PdPt<sub>2</sub> [P6<sub>3</sub>/mmc] / isotropic Eliashberg theory in PBEsol / superconducting transition temperature from isotropic Eliashberg theory 0.5 K